Sc4PI5 [C2/m, No. 12]
functional: r²SCAN+rVV10
formation energy per atom: -1.39 eV/atom

Mg5Cd5Y2 [Pmmm, No. 47], superlattice with 1/1 periodicity
functional: r²SCAN+rVV10
remark: doubtful: it includes the strain energy of another functional's geometry
formation energy per atom: -0.18 eV/atom